DFT results

Task: estimate the DFT (PBEsol) result for Ca2N (R-3m).
Answer: unit cell volume (hexagonal axes) 209.8 Å³, number of formula units Z 3 and volume per atom 23.31 Å³

Q: What does HSE06 hybrid DFT give for GaInSb2 (Cm, #8)?
A: The unit cell volume is 510.5 Å³ and the number of formula units Z is 4.

Task: estimate the DFT (PBE) result for Si (P6_3/mmc, #194).
Answer: unit cell volume 58.07 Å³, number of atoms in the cell 4 and volume per atom 14.52 Å³

Q: What does r²SCAN+rVV10 give for IrCoBi2Se2 (P2_12_12_1, #19)?
A: The unit cell volume is 490.6 Å³ and the number of atoms in the cell is 24.

Q: What does r2SCAN meta-GGA give for Ga3In4Te6Se (P-1, #2)?
A: The unit cell volume (14 atoms) is 383.9 Å³.

Q: What does HSE06 hybrid DFT give for TiTaN2 (P321, #150)?
A: The unit cell volume (12 atoms) is 129.5 Å³.

Q: What does r2SCAN meta-GGA give for MgBi2O6 (Pbcn, #60)?
A: The unit cell volume (Z = 4) is 449.6 Å³.

Task: estimate the r2SCAN meta-GGA result for RbLuSn2O6 (C2/m).
Answer: unit cell volume (40 atoms) 635.2 Å³ and volume per atom 15.88 Å³

Q: What does PET-OMAD-S (machine-learned potential) give for BaRu2AsP (I4mm)?
A: The unit cell volume is 200.1 Å³ and the number of formula units Z is 2.

Q: What does PBEsol+U give for CSiO4 (F-43m)?
A: The unit cell volume is 321.0 Å³ and the number of atoms in the cell is 24.

Task: estimate the r2SCAN meta-GGA result for Au11PdZr33C30 (P3, #143).
Answer: unit cell volume (Z = 1) 1066 Å³

Task: estimate the r²SCAN+rVV10 result for YCa2NaTe4 (P2/m, #10).
Answer: unit cell volume 249.5 Å³ and number of formula units Z 1

Task: estimate the PBE+D3(BJ) result for VWS4 (P-3m1, #164).
Answer: unit cell volume (Z = 2) 203.7 Å³

Q: What does rigid-ion Morse (force field) give for Sr2ZrTiO6 (Amm2) (remark: doubtful)?
A: The unit cell volume (20 atoms) is 264.2 Å³.

Task: estimate the LAK result for RuNiCuGa (F-43m).
Answer: unit cell volume (Z = 4) 206.8 Å³

Q: What does DFT (PBEsol) give for rock-salt SrO (Fm-3m, #225)?
A: The unit cell volume is 134.5 Å³ and the number of atoms in the cell is 8.

Q: What does rVV10 give for PtTeSe4 (C2/m)?
A: The unit cell volume (Z = 2) is 308.1 Å³ and the volume per atom is 25.67 Å³.

Q: What does HSE06 hybrid DFT give for RhPtSi (F-43m, #216)?
A: The unit cell volume (Z = 4) is 175.4 Å³ and the volume per atom is 14.62 Å³.

Q: What does r2SCAN meta-GGA give for tetragonal BiOCl?
A: The unit cell volume (Z = 2) is 114.9 Å³.

Q: What does r2SCAN meta-GGA give for ScCa2NaO4 (Cmmm, #65)?
A: The unit cell volume is 204.5 Å³ and the number of formula units Z is 2.

Q: What does r2SCAN meta-GGA give for CoAg2Sr2O2Se2 (I4/mmm, #139)?
A: The unit cell volume (18 atoms) is 327.8 Å³.

Q: What does HSE06 hybrid DFT give for In3Ag4MgCa2 (P-4m2, #115)?
A: The unit cell volume (10 atoms) is 242.0 Å³ and the volume per atom is 24.20 Å³.

Task: estimate the r²SCAN+rVV10 result for AlLiTeSe (Pna2_1, #33).
Answer: unit cell volume (Z = 4) 420.6 Å³

Task: estimate the r2SCAN meta-GGA result for cubic NiP2 (Pa-3, #205).
Answer: unit cell volume 161.0 Å³ and number of atoms in the cell 12